DFT results

Within r2SCAN, interstitial Ag in InMo(PO4)3 in R-3 is found to have a volume occupied by a single inserted Ag atom of 10.4 Å3 and a change in total magnetic moment of the cell on adding one Ag atom of 1 μ_B.